Q: What does PET-OMat-S (machine-learned potential) give for Pd₂InAl₂ (C2/m)?
A: The unit cell volume (10 atoms) is 179.7 Å³.

Task: estimate the MACE-MPA-0 (machine-learned potential) result for silver indium molybdate (AgInMo₂O₈) (I-4).
Answer: unit cell volume 311.3 Å³, number of atoms in the cell 24 and volume per atom 12.97 Å³

Task: estimate the r2SCAN result for TaNb₆W₃ (P2₁/m).
Answer: unit cell volume (Z = 2) 345.6 Å³ and volume per atom 17.28 Å³

Task: estimate the SevenNet-0 (machine-learned potential) result for PbSrNb2O6 (I-42m).
Answer: unit cell volume (Z = 2) 273.8 Å³ and volume per atom 13.69 Å³

Task: estimate the rev-vdW-DF2 result for SnPtTeS₃ (P1).
Answer: unit cell volume (6 atoms) 138.2 Å³

Q: What does vdW-DF2 give for InAl₆P₇ (Imm2)?
A: The unit cell volume (Z = 2) is 627.2 Å³ and the volume per atom is 22.40 Å³.

Task: estimate the r2SCAN+rVV10 result for ordered Sr₀.₈Ca₀.₂Se (I4/mmm).
Answer: unit cell volume (20 atoms) 590.6 Å³

Q: What does r2SCAN+rVV10 give for MgGa₂Se₂S₂ (R-3m)?
A: The unit cell volume (hexagonal axes, 21 atoms) is 471.9 Å³.